{"compound": "AlGa₂N₃", "space_group": "No. 42", "method": "rVV10", "remark": "doubtful: it relaxed to a cell whose proportions differ from the given one's by over 8%", "volume of the unit cell (Z = 4) [Å³]": 332.0}
{"compound": "Mg₃Cu₃Ga₈", "space_group": "No. 71", "method": "r2SCAN meta-GGA", "volume of the unit cell [Å³]": 455.8, "number of atoms in the cell": 28}
{"compound": "Zn2SiGeN4", "space_group": "Pc", "method": "DFT (PBEsol)", "volume of the unit cell (16 atoms) [Å³]": 172.3, "volume per atom [Å³]": 10.77}
{"compound": "Cs₂Bi₂O₅", "space_group": "No. 1", "method": "BEEF-vdW", "volume of the unit cell (Z = 1) [Å³]": 226.5, "volume per atom [Å³]": 25.16}
{"compound": "iridium dioxide (IrO₂)", "space_group": "No. 205", "method": "HSE12+SOC", "volume of the unit cell (Z = 4) [Å³]": 114.4, "volume per atom [Å³]": 9.533}
{"compound": "Li₂BiSbO₆", "space_group": "No. 146", "method": "vdW-DF-cx", "volume of the unit cell (hexagonal axes, Z = 3) [Å³]": 367.8}
{"compound": "Ti2Pb", "space_group": "Cmcm", "method": "r2SCAN meta-GGA", "volume of the unit cell (Z = 4) [Å³]": 228.6}
{"compound": "Bi₂Se₂IBr", "space_group": "No. 156", "method": "r2SCAN+rVV10", "volume of the unit cell [Å³]": 198.8, "number of formula units Z": 1}
{"compound": "In₄AlP₄Sb", "space_group": "No. 82", "method": "DFT (PBEsol)", "volume of the unit cell [Å³]": 514.0, "number of formula units Z": 2}
{"compound": "Mg6InAl", "space_group": "P4/mmm", "method": "r2SCAN+SOC", "volume of the unit cell [Å³]": 171.6, "number of formula units Z": 1}
{"compound": "Fr₅PaO₅", "space_group": "No. 12", "method": "r2SCAN+rVV10", "volume of the unit cell (Z = 2) [Å³]": 579.7, "volume per atom [Å³]": 26.35}
{"compound": "KInAl₂O₄", "space_group": "No. 198", "method": "r2SCAN meta-GGA", "volume of the unit cell (32 atoms) [Å³]": 486.4}